DFT results

HfPd2O5 (Imm2)
functional: r²SCAN
volumetric mass density: 7.65 g/cc
formation energy ΔE_cp relative to the most competing phases: 173 meV/atom
cohesive energy per atom: 5.17 eV atom⁻¹

Cr6Ta3ZrHf2 (Cmmm)
functional: r²SCAN
volumetric mass density: 11.19 g/cc
⟨d_NN⟩: 2.717 Å
unit-cell parameter a: 4.487 Å
cell length b: 13.46 Å
unit cell dimension c: 6.401 Å
average Cr-site bond length (14 nearest neighbors): 2.940 Å

K3RbC4O4 (Amm2)
functional: HSE06
volumetric mass density: 2.509 g/cc
⟨d_NN⟩: 1.739 Å
unit-cell parameter a: 5.683 Å
cell length b: 5.686 Å
unit cell dimension c: 12.89 Å
average bond length from K to its 9 closest atoms: 2.939 Å

a-Sn0.67Ge0.18Zn0.09Al0.06O1.88
functional: r2SCAN+rVV10
remark: a learned potential made the glass
specific mass: 6.09 g/cc

Zn2Ge3O8 (P4332)
functional: r²SCAN
volumetric mass density: 5.71 g/cc
formation energy ΔE_cp relative to the most competing phases: 5 meV/atom
cohesive energy per atom: 4.65 eV atom⁻¹
experiment: density 5.72 g/cm³ (ordered spinel, X-ray density)

a-Ta0.78Ge0.22O2.39
functional: r2SCAN+rVV10
remark: a learned potential made the glass
gravimetric density: 6.835 g/cc
modulus of elasticity: 90.189 GPa
⟨CN_cation⟩: 5.345
mean nearest-neighbour bond distance: 1.920 Å
energy of formation from the elements: -2.768 eV atom⁻¹

PdTa6Te (Cmcm)
functional: GGA-PBEsol
volumetric mass density: 14.48 g/cc
formation energy ΔE_cp relative to the most competing phases: 76 meV/atom
D(E_F): 0.81 per eV per atom

PdZr2 (I4/mcm)
functional: r²SCAN
remark: elastically unstable
volumetric mass density: 7.93 g/cc
experiment: PdZr2 (amorphous): density 7.85 g/cm³ (melt-spun metallic glass, nominal composition)